B3LYP predicts that VOCl (space group Pmmn) (remark: it relaxed far from the starting structure) has a calculated smallest valence-to-conduction band separation at the same k-point of 3.29 eV. As measured, it has a band gap of 2.0 eV. r2SCAN+rVV10 predicts that TlSb (space group C2/m, monoclinic) has a Tl 6s contribution to N(E<sub>F</sub>) in states per eV per Tl atom of 0.049, a Tl 6p contribution to N(E<sub>F</sub>) in states per eV per Tl atom of 0.18, a Sb 5s contribution to N(E<sub>F</sub>) in states per eV per Sb atom of 0.027 and a Sb 5p contribution to N(E<sub>F</sub>) in states per eV per Sb atom of 0.32. r2SCAN+rVV10 gives C<sub>7</sub>H<sub>4</sub>AgNO<sub>2</sub>S<sub>2</sub> (space group P2<sub>1</sub>/c, monoclinic) an electron band mass of 2.30 m_e. DFT (r2SCAN) predicts that the (100) surface of LaCoAl4 (space group Pmma) (ending in half a plane of Al over Al and LaCoAl) has a surface energy per unit area of 1.71 J m⁻². r2SCAN+rVV10 gives KCuPu<sub>2</sub>Cl<sub>8</sub> (space group P-1, triclinic) a saturation magnetization of 0.36 T. r2SCAN and r2SCAN+rVV10 predicts that KBiP2Se6 (space group P21) has a highest LO frequency of the IR-active modes of 524 cm^-1. hybrid DFT (HSE06) predicts that Li<sub>2</sub>Ca<sub>3</sub>Cl<sub>8</sub> (space group Cmce, orthorhombic) has a calculated smallest valence-to-conduction band separation at the same k-point of 6.94 eV and a calculated energy gap including spin-orbit interaction of 6.94 eV. hybrid DFT (HSE06) gives Cu<sub>2</sub>HfTe<sub>3</sub> (space group C2/m, monoclinic) a calculated band gap of 0.55 eV. hybrid DFT (HSE06) predicts that a (001)-oriented surface of Ba<sub>2</sub>WO<sub>5</sub> (space group Pnma, orthorhombic) (Ba-terminated, with O beneath, from the bulk band edges) has a CBM depth below vacuum of 0.42 eV. r2SCAN+rVV10 with HSE06 band edges predicts that tetragonal ScVO<sub>4</sub>(101) on top of tetragonal BaAu<sub>2</sub>O<sub>4</sub>(112) has a valence-band edge of ScVO<sub>4</sub> above that of BaAu<sub>2</sub>O<sub>4</sub> of -0.97 eV and a conduction-band edge of ScVO<sub>4</sub> above that of BaAu<sub>2</sub>O<sub>4</sub> of 0.17 eV. r2SCAN+U gives Mg30TiVO32 (space group P4/mmm) an avg. Bader vol. (Mg) of 4.5 Å^3, an avg. Bader vol. (Ti) of 9.5 Å^3, an avg. Bader vol. (V) of 9.3 Å^3 and an avg. Bader vol. (O) of 14.0 Å^3. r2SCAN+U gives NiRhBO5 (space group P-1) a √⟨u²⟩ per Cartesian component for Ni at 298 K of 0.069 Å, a √⟨u²⟩ per Cartesian component for Rh at 298 K of 0.050 Å, a √⟨u²⟩ per Cartesian component for B at 298 K of 0.065 Å and a √⟨u²⟩ per Cartesian component for O at 298 K of 0.070 Å. DFT (r2SCAN) predicts that the 193Ir Mössbauer spectrum of Sr3Ir2As4 (space group C2/m) has a chemical isomer shift of Ir relative to iridium metal of -0.42 mm/s. optB88-vdW gives a (001)-oriented surface of Ag<sub>3</sub>TeS<sub>3</sub> (space group P2<sub>1</sub>/m, monoclinic) (8.1 Å film) a WF of 5.14 eV. DFT (r2SCAN) gives hcp Ni a R(450 nm) of 66 %, a R(550 nm) of 70 %, a R(633 nm) of 72 % and a R(650 nm) of 73 %. r2SCAN shifted to the HSE06 gap gives BaCd<sub>2</sub>O<sub>3</sub> (space group Pmmn, orthorhombic) a static index of refraction (electronic only) of 2.10, a high-frequency dielectric constant of 4.41, a RI at 589 nm of 2.21, a zero-frequency electronic birefringence Δn(0) of 0.050, an optical anisotropy Δn (589 nm) of 0.045 and an absorption threshold for vertical transitions at α = 1 μm⁻¹ of 2.53 eV.